Calculated properties

Compound  Space group  System  Functional  Remark  Result
Tl₄SeI₂  Pbam  -  HSE06  -  theoretical least direct gap 1.62 eV
Ga₄SiSe₇  Pc  -  HSE06  -  theoretical least direct gap 2.37 eV; theoretical band gap with spin-orbit coupling 2.32 eV
AlSbTe₃  P2₁/m  -  r²SCAN+rVV10  -  mean Bader charge (Al) 1.97 e; mean Bader charge (Sb) 0.65 e; mean Bader charge (Te) -0.87 e
3R-silver indium oxide  -  indium self-interstitial  r²SCAN with HSE06 band edges  further charges may be stable  unpaired electrons (charge +2) 1; unpaired electrons (charge +1) 0.00
Sr₃Ag₉In₂  Immm  -  r2SCAN  -  resistivity times mean free path along worst axis 23.7 ×10⁻¹⁶ Ω m²
C12H14N2O3  P-1  -  r²SCAN+rVV10  -  energy of formation -0.14 eV per atom
Au12In3Al  P4/mmm  -  r2SCAN  -  reflectance (450 nm) 60 %; reflectance (550 nm) 69 %; reflectance (633 nm) 74 %; reflectance (650 nm) 75 %
Pt₅Zn  C2/m  -  r2SCAN  -  absorption of a small sphere in water (400 to 700 nm) 14 μm²/μm³; absorption of a small sphere in water (700 to 1350 nm) 2.6 μm²/μm³
Mg3Cu2Ga3  Cmcm  -  r2SCAN  -  energy of formation -0.17 eV per atom
SrCuO2  Cmcm  -  BLYP  -  density of states within about 0.4 eV of the Fermi level 0.177 states/eV per atom
(AsCl₄)(AsF₆)  P4/n  -  HSE06  -  theoretical least direct gap 4.91 eV; theoretical band gap with spin-orbit coupling 4.85 eV
iron monoboride (FeB)  Cmcm  -  r2SCAN  -  mean on site force constant (Fe) 222 N/m; mean on site force constant (B) 228 N/m
TiRhPtZn  I-4m2  (100) surface, 8.0 Å film  HSE06  -  work function 4.53 eV
B₂SeS₂  I4₁md  -  r2SCAN  -  bulk over shear modulus 1.15; longitudinal sound speed 6.94 km/s; transverse sound speed 4.41 km/s; mean sound speed 4.85 km/s; Debye temperature 574 K; minimum lattice thermal conductivity 1.4 W/(m K)
Rb₄MgCdPb₂  C2/m  -  r2SCAN  -  mean phonon frequency 72 cm-1; Debye temperature of the mean phonon frequency 138 K; widest phonon gap 120 cm-1; zero point energy 13.3 meV/atom; isochoric specific heat at 298 K 0.220 J/(g K)
Nd₃MnAlS₇  P6₃  (101̄0) facet, terminated by half a layer of Mn over 2 S  r2SCAN  4f levels left out  empty surface states below conduction bottom 0.13 eV; tensile surface stress averaged over directions -0.2 N/m